First-principles data

Formula  Symmetry  Theory  Result
trigonal Nb4Ga2BC  P312, #149  MACE-MPA-0 (machine-learned potential)  cell volume 359.8 Å³; number of formula units Z 3
β-hafnium nitride iodide  -  optB86b-vdW  cell volume (hexagonal axes) 370.8 Å³; number of atoms in the cell 18; volume per atom 20.60 Å³
rhombohedral MnSc2TiO6  R3, #146  r2SCAN+U  cell volume (hexagonal axes) 339.3 Å³; number of formula units Z 3
cubic ZrSb  Fm-3m, #225  PET-OMAD-S (machine-learned potential)  cell volume (Z = 4) 192.6 Å³
monoclinic Sr2Ag2Ge  C2/m, #12  r2SCAN  cell volume (20 atoms) 573.4 Å³
orthorhombic In2CO  Imma, #74  PBE  cell volume 443.6 Å³; number of formula units Z 8
In3AlPAs3  Cm  PBEsol  cell volume (16 atoms) 416.3 Å³; volume per atom 26.02 Å³
cubic Ba12Si3O5  Ia-3d, #230  r2SCAN+rVV10  cell volume (160 atoms) 5165 Å³
SnSi4C5  R3m  GFN1-xTB (tight binding)  cell volume (hexagonal axes) 349.8 Å³; number of formula units Z 3
orthorhombic Ag2Cu2Cl3Br  Pmm2, #25  PBE  cell volume (8 atoms) 162.6 Å³
trigonal CaMg2PBi  P3m1, #156  MACE-MPA-0+D3(BJ) (machine-learned potential)  cell volume (Z = 1) 123.2 Å³
Ba2Mg12Si7  P-3  r2SCAN  cell volume (Z = 1) 465.1 Å³
tetragonal gallium monoarsenide (GaAs)  I4mm, #107  r2SCAN  cell volume (Z = 2) 81.04 Å³; volume per atom 20.26 Å³
GaAl4N2P3  I-4m2  r2SCAN  cell volume (Z = 2) 314.4 Å³; volume per atom 15.72 Å³
orthorhombic SrLaIr  Cmcm, #63  r2SCAN  cell volume 399.3 Å³; number of atoms in the cell 12; volume per atom 33.27 Å³
monoclinic BiAsSe2S  C2/m, #12  MACE-MPA-0+D3(BJ) (machine-learned potential)  cell volume 491.3 Å³; number of atoms in the cell 20
monoclinic Rb2HPO4  P21, #4  r2SCAN  cell volume (Z = 2) 265.6 Å³
rhombohedral germanium (Ge)  R-3m, #166  LDA  cell volume (hexagonal axes) 263.0 Å³; number of atoms in the cell 12; volume per atom 21.91 Å³
Fe4CoMn  Pm  PBEsol  cell volume (6 atoms) 64.91 Å³
orthorhombic BaCaAl2Ga6  C222, #21  PBE  cell volume 441.6 Å³; number of formula units Z 2
rhombohedral Ta4Si3P  R-3m, #166  PBEsol  cell volume (hexagonal axes, 24 atoms) 394.3 Å³
monoclinic NbWSe5  P21/m, #11  rev-vdW-DF2  cell volume 304.3 Å³; number of atoms in the cell 14
tetragonal SrPbCl4  P4/mmm, #123  r2SCAN  cell volume (Z = 1) 171.3 Å³
Nb5Cr  P4/mmm  PBEsol  cell volume 98.52 Å³; number of formula units Z 1